KHf4N5 [R-3m, No. 166] by DFT (r2SCAN) -> mass per unit volume 10.57 g/cm³, energy relative to competing phases 23 meV per atom, atomisation energy per atom 6.73 eV/atom, N(E_F) 0.15 per eV per atom
YFe4Si [Cmmm, No. 65] by DFT (r2SCAN) -> closest Fe–Fe contact distance 2.46 Å, nearest-neighbour Fe–Si distance 2.48 Å, nearest-neighbour Y–Fe distance 2.88 Å
a-HfSiO4 with a crystalline Mo3TaN4 overlayer, with 4.5 interfacial O atoms per nm² by r2SCAN with HSE06 band edges (remark: a learned potential made the glass; doubtful) -> hole barrier height 3.704 eV
HgZn2SSe2 [P3m1, No. 156] by DFT (LDA) -> volume 22.4 Å³/atom
Li2PdRhF8 [Cmmm, No. 65] by DFT (r2SCAN) -> nearest-neighbour Pd–F distance 1.94 Å, nearest-neighbour Li–F distance 1.96 Å, nearest-neighbour Rh–F distance 1.96 Å
Cu(110) contact to KBiS2(10-14) by r2SCAN+rVV10 with HSE06 band edges (remark: this method failed a lab check: a barrier's change between two metals on one substrate) -> electron barrier height -0.298 eV, hole barrier height 1.99 eV
Pb2FePaO8 [Cmmm, No. 65] by DFT (r2SCAN) -> total magnetic moment per atom 0.00 Bohr magnetons per atom
Ti4Au2In5 [P2/m, No. 10] by DFT (r2SCAN) -> calculated band gap E_g 0.00 eV
1T-HfS2, H interstitial by r2SCAN+rVV10 with HSE06 band edges -> trap level E_t − E_v (+1/−1) 1.60 eV, trap depth E_c − E_t (+1/−1) 0.25 eV
C9H14BrN [P21, No. 4] by r2SCAN+rVV10 -> E above hull 99 meV per atom, atomisation energy per atom 4.51 eV/atom, mass per unit volume 1.51 g/cm³
(10-10) La3BiSe2 surface [P-3m1, No. 164], 7.6 Å film by DFT (r2SCAN) -> E_surf 0.99 J m-2
film of AlAsO4(01-12) on YAlO3(100) by r2SCAN+rVV10 -> work of interfacial separation 1.84 J m-2, shortest interfacial contact distance 1.82 Å
Ag3Zn3Al [P63/m] by DFT (r2SCAN) -> real dielectric function ε_1(633 nm) -0.96, Im(ε) at 633 nm 16
AgBi(SeO4)2 [I-4] by DFT (r2SCAN) -> n(Se 4p) per atom summed over filled states 1.4, band center ε_4p − E_VBM of occupied Se states -6.74 eV, n(O 2p) per atom summed over filled states 4.9, band center ε_2p − E_VBM of occupied O states -3.64 eV
(40-1) Ba3NF3 surface [P21/m, No. 11] by DFT (r2SCAN) (remark: perhaps lowered by a distortion) -> E_surf 0.27 J m-2
AgAu4ZnAl2 [R-3m] by DFT (r2SCAN) -> volume-normalized absorption cross section of a small nanosphere in water (400–700 nm) 12 μm²/μm³, volume-normalized absorption cross section of a small nanosphere in water (700–1350 nm) 3.2 μm²/μm³